DFT results

According to N12-SX, InIrF$_6$ [#148] has a CBM effective mass of 1.19 m₀.

At the r2SCAN level, MgZnSi$_2$As$_4$ [#82] shows a CBM effective mass of 0.38 m₀.

At the HLE17 level, Na$_2$InGaS$_4$ [#82] shows a CBM effective mass of 0.45 m₀.

According to r2SCAN, Cu2MoO4 [Fddd] has a CBM effective mass of 0.84 m₀.

At the TM level, InAuZrCl6 [P3m1] shows a CBM effective mass of 0.57 m₀.

At the r2SCAN level, Ca2Nb2O7 [C2/m] (+1% biaxial strain in the (001) plane) (remark: doubtful) shows a CBM effective mass of 2.36 m₀.

According to PBEsol, In$_2$Ga$_3$P$_3$Se$_3$ [#25] has a CBM effective mass of 0.10 m₀.

According to r2SCAN, HgZnO$_2$ [#166] has a CBM effective mass of 0.36 m₀.

At the HSE06+D3(BJ) level, HfZr2S3Se3 [P3m1] shows a CBM effective mass of 0.60 m₀.

At the r2SCAN+U level, MgCoPdO$_4$ [#74] shows a CBM effective mass of 0.80 m₀.

According to r2SCAN+U+rVV10, FeSbO$_2$Br [#4] has a CBM effective mass of 12.00 m₀.

According to r2SCAN, Na$_2$AgPdO$_4$ [#10] has a CBM effective mass of 4.60 m₀.

According to r2SCAN, SnSi$_4$Ge$_5$ [#44] has a CBM effective mass of 0.26 m₀.

At the mBJ level, Zn$_4$GaAlO$_7$ [#194] (on the lattice of Zn4InAlO7) shows a CBM effective mass of 0.40 m₀.

According to HSE06, Ruddlesden-Popper Ca$_3$Ru$_2$O$_7$ has a CBM effective mass of 2.00 m₀.

At the r2SCAN level, BaZn$_2$Hf$_2$O$_7$ [#139] shows a CBM effective mass of 0.46 m₀.

At the r2SCAN level, RbAg(SO$_4$)$_2$ [#12] shows a CBM effective mass of 2.70 m₀.

According to r2SCAN+rVV10, CaB2O(OH)6·2H2O [P-1] has a CBM effective mass of 0.57 m₀.

According to r2SCAN+rVV10, AgBi$_2$F$_{12}$ [#2] has a CBM effective mass of 31.00 m₀.

According to r2SCAN, Mg$_3$ZnSeSTe$_2$ [#25] (1 + 1 superlattice) has a CBM effective mass of 0.23 m₀.

According to vdW-DF-C09, LiVRhTl [#216] (on the lattice of LiTaRhTl) has a CBM effective mass of 0.59 m₀.

According to LDA, Cs3AlGa2Bi3H3 [R3] (remark: doubtful: the gap is so narrow that the bands may be inverted) has a CBM effective mass of 0.02 m₀.

At the r2SCAN level, KNaIrF6 [P312] shows a CBM effective mass of 22.00 m₀.

According to r2SCAN+rVV10, C$_{14}$H$_{14}$O$_2$Se [#2] has a CBM effective mass of 2.70 m₀.

According to PBEsol, Rb$_2$Pb$_2$PAs [#156] has a CBM effective mass of 0.36 m₀.

At the rVV10 level, FeN$_3$O$_3$Br [#186] (at 1 GPa) (remark: doubtful) shows a CBM effective mass of 4.87 m₀.

At the r2SCAN+rVV10 level, Cs$_2$VTe$_2$Se [#12] shows a CBM effective mass of 3.20 m₀.

At the r2SCAN+rVV10 level, FePd2O6 [P-31m] shows a CBM effective mass of 1.40 m₀.

At the r2SCAN level, monoclinic Y$_2$O$_3$ shows a CBM effective mass of 1.30 m₀.

At the r2SCAN level, Na$_3$PbF$_6$ [#146] shows a CBM effective mass of 3.30 m₀.

At the MS2 level, BaSrAuSb [#216] shows a CBM effective mass of 0.16 m₀.

According to SCAN, PbCd$_3$S$_2$Te$_2$ [#156] has a CBM effective mass of 0.20 m₀.